{"compound": "TlCu2S2 (thallium copper sulfide)", "space_group": "I4/mmm", "method": "r²SCAN+rVV10", "lowest plasma energy ħω_p over all polarisations [eV]": 1.95, "integrated solar absorptance A_sol of an optically flat surface [%]": 64, "plasmonic figure of merit −ε′/ε″ at 633 nm": 0.00, "633 nm reflectivity [%]": 26}
{"compound": "LiRaPo3", "space_group": "Cmcm", "method": "r²SCAN+rVV10", "lowest plasma energy ħω_p over all polarisations [eV]": 0.04, "integrated solar absorptance A_sol of an optically flat surface [%]": 41, "plasmonic figure of merit −ε′/ε″ at 555 nm": 1.66, "555 nm reflectivity [%]": 68, "daylight transmittance at a film thickness of 10 nm [%]": 87, "polarization contrast in reflectance at 555 nm [points]": 65}
{"compound": "intermetallic SrCaPt", "space_group": "Pnma", "system": "wavelength: 633, thickness: 10", "method": "PBEsol", "lowest plasma energy ħω_p over all polarisations [eV]": 2.37, "ωp,mid/ωp,max (principal values)": 0.99, "633 nm reflectivity [%]": 63, "plasmonic figure of merit −ε′/ε″ at 633 nm": 0.65, "lightness L*": 80, "color coordinate a*": -5}
{"compound": "YbRhH3 (ytterbium rhodium hydride)", "space_group": "Pm-3m", "system": "wavelength: 633, thickness: 10", "method": "r2SCAN", "lowest plasma energy ħω_p over all polarisations [eV]": 4.23, "ωp,mid/ωp,max (principal values)": 1, "optical transmission window width above the lowest-energy plasmon [eV]": 0.00, "633 nm reflectivity [%]": 81, "plasmonic figure of merit −ε′/ε″ at 633 nm": 3.02, "lightness L*": 81}
{"compound": "intermetallic CaPd2In", "space_group": "Fm-3m", "system": "wavelength: 633, thickness: 10", "method": "PBE", "lowest plasma energy ħω_p over all polarisations [eV]": 6.65, "633 nm reflectivity [%]": 64, "plasmonic figure of merit −ε′/ε″ at 633 nm": 1.01, "lightness L*": 77, "color coordinate a*": 8, "b*": 9}
{"compound": "intermetallic LiBi", "space_group": "P4/mmm", "method": "r²SCAN+rVV10", "lowest plasma energy ħω_p over all polarisations [eV]": 5.76, "integrated solar absorptance A_sol of an optically flat surface [%]": 16, "plasmonic figure of merit −ε′/ε″ at 555 nm": 9.95, "555 nm reflectivity [%]": 66, "daylight transmittance at a film thickness of 10 nm [%]": 61, "polarization contrast in reflectance at 555 nm [points]": 92}
{"compound": "AgO", "space_group": "P42/mmc", "system": "wavelength: 633, thickness: 200", "method": "PBEsol", "lowest plasma energy ħω_p over all polarisations [eV]": 3.02, "ωp,mid/ωp,max (principal values)": 0.74, "optical transmission window width above the lowest-energy plasmon [eV]": 0.35, "633 nm reflectivity [%]": 15, "plasmonic figure of merit −ε′/ε″ at 633 nm": 0.00, "lightness L*": 57}
{"compound": "intermetallic Lu2RhIr", "space_group": "Fm-3m", "system": "wavelength: 633, thickness: 10", "method": "r2SCAN", "lowest plasma energy ħω_p over all polarisations [eV]": 4.17, "633 nm reflectivity [%]": 68, "plasmonic figure of merit −ε′/ε″ at 633 nm": 0.97, "lightness L*": 81, "color coordinate a*": -2, "b*": 34}
{"compound": "ZrICl", "space_group": "P3m1", "system": "wavelength: 633, thickness: 10", "method": "PBE+D3", "lowest plasma energy ħω_p over all polarisations [eV]": 0.91, "optical transmission window width above the lowest-energy plasmon [eV]": 0.00, "633 nm reflectivity [%]": 40, "plasmonic figure of merit −ε′/ε″ at 633 nm": 0.00, "lightness L*": 63, "color coordinate a*": -7}
{"compound": "ScHfN2 (scandium hafnium nitride)", "space_group": "R-3m", "method": "r2SCAN", "lowest plasma energy ħω_p over all polarisations [eV]": 6.77, "integrated solar absorptance A_sol of an optically flat surface [%]": 24, "plasmonic figure of merit −ε′/ε″ at 633 nm": 6.94, "633 nm reflectivity [%]": 90, "polarization contrast in reflectance at 633 nm [points]": 2, "ωp,mid/ωp,max (principal values)": 1}
{"compound": "intermetallic LiAu2Ga", "space_group": "Fm-3m", "system": "wavelength: 633, thickness: 10", "method": "r2SCAN", "lowest plasma energy ħω_p over all polarisations [eV]": 8.43, "633 nm reflectivity [%]": 76, "plasmonic figure of merit −ε′/ε″ at 633 nm": 1.52, "lightness L*": 83, "color coordinate a*": 13, "b*": -2}
{"compound": "RbAuC4 (rubidium gold carbide)", "space_group": "R-3m", "method": "r²SCAN+rVV10", "lowest plasma energy ħω_p over all polarisations [eV]": 0.62, "integrated solar absorptance A_sol of an optically flat surface [%]": 65, "plasmonic figure of merit −ε′/ε″ at 1064 nm": 3.73, "1064 nm reflectivity [%]": 62, "daylight transmittance at a film thickness of 10 nm [%]": 67, "polarization contrast in reflectance at 1064 nm [points]": 79}
{"compound": "Pt2GaAl2", "space_group": "P-3m1", "system": "wavelength: 633, thickness: 10", "method": "PBE", "lowest plasma energy ħω_p over all polarisations [eV]": 3.88, "633 nm reflectivity [%]": 54, "plasmonic figure of merit −ε′/ε″ at 633 nm": 0.00, "lightness L*": 78, "color coordinate a*": -1, "b*": 6}
{"compound": "intermetallic ZrCu2Be", "space_group": "Fm-3m", "system": "wavelength: 633, thickness: 10", "method": "PBE", "lowest plasma energy ħω_p over all polarisations [eV]": 4.28, "lowest plasmon excitation energy [eV]": 15.14, "633 nm reflectivity [%]": 45, "plasmonic figure of merit −ε′/ε″ at 633 nm": 0.06, "lightness L*": 69, "color coordinate a*": 5}
{"compound": "TaCoP", "space_group": "Pnma", "system": "wavelength: 633, thickness: 10", "method": "r2SCAN", "lowest plasma energy ħω_p over all polarisations [eV]": 2.63, "ωp,mid/ωp,max (principal values)": 0.98, "633 nm reflectivity [%]": 54, "plasmonic figure of merit −ε′/ε″ at 633 nm": 0.00, "lightness L*": 77, "color coordinate a*": 2}
{"compound": "Zn2F5 (zinc fluoride)", "space_group": "Cmmm", "method": "r²SCAN+rVV10", "lowest plasma energy ħω_p over all polarisations [eV]": 0.54, "integrated solar absorptance A_sol of an optically flat surface [%]": 53, "plasmonic figure of merit −ε′/ε″ at 633 nm": 2.16, "633 nm reflectivity [%]": 50}